Computed values

With r2SCAN, we obtain for CaCuGa2Sn in C2 a cell volume (Z = 2) of 204.7 Å³ and a volume per atom of 20.47 Å³.
With PET-MAD-S 1.6 (machine-learned potential), we obtain for BaSrIn2Al2Te8 in P422 a cell volume of 513.5 Å³ and a number of formula units Z of 1.